Simulation summary

Compound  Symmetry  Case  Method  Result
barium zirconium oxide Ba3ZrO5  #123  species: CO2  r2SCAN  −ΔE_rxn for CO2 uptake 2.85 eV per molecule; CO2 uptake by weight in the first reaction step 7.5 %
orthorhombic perovskite BaPuO3  -  -  r2SCAN  −ΔE_rxn for CO2 uptake 2.41 eV per molecule; CO2 uptake by weight in the first reaction step 10.2 %
layered α-LiAlO2  -  species: CO2 H2O  r2SCAN  −ΔE_rxn for CO2 uptake 1.22 eV per molecule; CO2 uptake by weight in the first reaction step 26.7 %; −ΔE_rxn for H2O uptake 0.66 eV per molecule; H2O uptake by weight in the first reaction step 82.0 %